DFT results

formula, symmetry, functional, result
monoclinic EuB8O11(OH)4, P21, r2SCAN, saturation magnetization 0.28 T
tetragonal LuU4O4S5, I4/mmm, r2SCAN, saturation magnetization 0.41 T; degree of spin polarisation at the Fermi energy 92 %